r²SCAN gives MnIn2AlS6 (space group C2/c) a constant-volume specific heat capacity at 298 K of 0.445 J/(g K).
r2SCAN+rVV10 gives monoclinic TeOF2 (space group P2_1) a constant-volume specific heat capacity at 298 K of 0.448 J/(g K).
r2SCAN+U predicts that K2Mn(SeO4)2·2H2O (space group P-1) has a constant-volume specific heat capacity at 298 K of 0.696 J/(g K).
r2SCAN+rVV10 predicts that monoclinic SnCdAsP (space group Cc) has a constant-volume specific heat capacity at 298 K of 0.275 J/(g K).
r2SCAN+rVV10 predicts that monoclinic SnSr5Se6 (space group C2/m) has a constant-volume specific heat capacity at 298 K of 0.282 J/(g K).